Simulation summary

r²SCAN+rVV10 gives Cmcm TiSi2(010) on P41212 TeO2(100) (remark: this method failed a lab check: work of separation) an ideal work of separation of 2.50 J/m^2.
r²SCAN+rVV10 gives Mg(0001)/CaF₂(111) (remark: this method failed a lab check: work of separation) an ideal work of separation of 0.296 J/m^2.
r²SCAN+rVV10 predicts that CuAlSe₂(101)/hexagonal MoS₂(0001) has an ideal work of separation of 0.23 J/m^2, a closest atomic contact across the interface of 2.27 Å and a potential step due to the interface dipole of 0.31 eV.
r²SCAN+rVV10 predicts that PrHg(100)/PbZrO₃(001) (remark: this method failed a lab check: work of separation) has an ideal work of separation of 2.35 J/m^2.
r²SCAN+rVV10 predicts that CoPt(101)/TaNi₃(010) has an ideal work of separation of 4.74 J/m^2, a closest atomic contact across the interface of 2.34 Å and a ΔΦ (CoPt relative to TaNi₃) of 0.65 eV.
r²SCAN+rVV10 predicts that KMgF₃(110)/Ga₂AsP(100) [zincblende (110)], coincidence cell 2 has an ideal work of separation of 0.854 J/m^2, a closest atomic contact across the interface of 2.05 Å and a potential step due to the interface dipole of -1.45 eV.
r²SCAN+rVV10 gives SrTiO₃(110)/Cs₂PtC₂(101̄0) an ideal work of separation of 0.402 J/m^2, a closest atomic contact across the interface of 2.89 Å and a potential step due to the interface dipole of 2.03 eV.
r²SCAN+rVV10 predicts that FeSe₂(010)/Ga₇Te₁₀(011̄2) has an ideal work of separation of 0.642 J/m^2, a closest atomic contact across the interface of 2.42 Å and a potential step due to the interface dipole of 0.341 eV.